First-principles data

trigonal Rh2Pt7 (10-10) surface (P-31m, No. 162), 16.5 Å film | optB88-vdW | DOS near E_F (about ±0.2 eV): 1.923 states/eV per atom